First-principles data

Q: What does B3LYP give for BiAs2SbSe2Te4 (#6)?
A: The calculated smallest direct gap is 0.920 eV.

Q: What does r2SCAN+rVV10 give for Sr2Pt (#12)?
A: The width of hyperbolic range is 0.00 eV and the mean interband ε2 from 800 to 2500 nm is 24.